{"compound": "Ni₃RhZr₄", "space_group": "Pmm2, orthorhombic", "method": "DFT-r2SCAN", "density of states at the Fermi level [per eV per atom]": 0.68}
{"compound": "O₁₂Sr₄TiZr₃", "space_group": "P-1, triclinic", "method": "DFT-r2SCAN", "cell volume per atom [Å³ per atom]": 13.4}
{"compound": "B₂MgO₆Pb", "space_group": "R-3, rhombohedral", "method": "r2SCAN+SOC", "spin splitting of the valence band [meV]": 0.00, "k-linear spin-splitting coefficient of the valence band [eV Å]": 0.00, "magnitude of the conduction-band spin splitting [meV]": 0.00, "spin-splitting parameter α of the conduction band [eV Å]": 0.00}
{"compound": "Br₆GdSb", "space_group": "C2, monoclinic", "method": "r2SCAN+rVV10", "mean Bader charge on gadolinium atoms [e]": 1.99, "mean Bader charge on antimony atoms [e]": 1.43, "mean Bader charge on bromine atoms [e]": -0.57}
{"compound": "CaPaNi2P2", "space_group": "P-3m1", "method": "DFT-r2SCAN", "⟨V_Bader⟩(Ca) [Å3]": 13.3, "⟨V_Bader⟩(Pa) [Å3]": 19.0, "⟨V_Bader⟩(Ni) [Å3]": 14.4, "⟨V_Bader⟩(P) [Å3]": 21.2}
{"compound": "Be₂HgS₄Zn", "space_group": "R3m, rhombohedral", "method": "DFT-r2SCAN", "total (electronic + ionic) dielectric constant": 11.4}
{"compound": "ErAsSe", "space_group": "Pnma", "system": "at 600 K", "method": "DFT-r2SCAN", "median group velocity of heat-carrying phonons along the direction of lowest thermal conductivity [km/s]": 1.5, "median relaxation time of heat-carrying phonons along the lowest-κ direction [ps]": 5.9}
{"compound": "Sr3Fe2PtO9", "space_group": "P-3m1", "method": "r2SCAN+U", "shear modulus [GPa]": 78.9, "Young modulus [GPa]": 203, "Poisson's ratio ν": 0.29, "crystallographic density D_x [g/cm3]": 6.60, "bulk modulus under hydrostatic loading [GPa]": 158, "A^U": 0.13}
{"compound": "V2O3F", "space_group": "Cmcm", "method": "r2SCAN+U shifted to the HSE06 gap", "calculated absorption onset energy minus bandgap [eV]": 0.01, "direct optical absorption onset E_onset at 10 μm⁻¹ [eV]": 2.80, "optical absorption coefficient for vertical transitions at a wavelength of 589 nm [per μm]": 0.00, "maximum theoretical PV efficiency for a 0.5-micrometer-thick absorber (direct absorption only) [%]": 8.6}
{"compound": "FePtSb₆", "space_group": "C2/m, monoclinic", "system": "vacancy-mediated Sb self-diffusion, path: the easiest", "method": "r2SCAN+rVV10 on a learned potential's paths", "barrier height for migration [eV]": 1.21}
{"compound": "AsIrY", "space_group": "I4₁md, tetragonal", "system": "Mössbauer signal from 193Ir nuclei", "method": "DFT-r2SCAN", "Ir IS vs. Ir metal [mm/s]": 0.32}
{"compound": "HfZrMn3Ge4", "space_group": "Fmm2", "method": "DFT-PBEsol", "magnetic moment per atom [μ_B/atom]": 0.55}
{"compound": "AgCuCdSiS4", "space_group": "I-4", "method": "derived from AMSET without the carriers' screening of phonons (r2SCAN's bands fitted to HSE06's, with spin-orbit coupling), and from the phonons' Boltzmann equation (r2SCAN)", "maximum p-type thermoelectric figure of merit at 300 K (calculated κ_L)": 0.151}
{"compound": "dibarium trisilicate", "space_group": "P2₁, monoclinic", "system": "F substituting for O, site 2a at 0.15 0.36 0.35", "method": "DFT-HSE06", "trap level E_t − E_v (+1/−1) [eV]": 3.93, "trap depth E_c − E_t (+1/−1) [eV]": 2.37}
{"compound": "lanthanum orthoantimonate", "space_group": "P2₁/c, monoclinic", "system": "vacant O site, site 4e at 0.09 0.12 0.33, in the growth that favours it most", "method": "r2SCAN with HSE06 band edges", "remark": "further charges may be stable", "defect formation energy at the valence band maximum (q = +2) [eV]": -3.32, "defect formation energy at the valence band maximum (q = +1) [eV]": -0.82, "defect formation energy at the valence band maximum (q = 0) [eV]": 1.54}
{"compound": "CaThV2O8", "space_group": "C2/c", "method": "r2SCAN+U", "calculated minimum direct band gap [eV]": 3.55}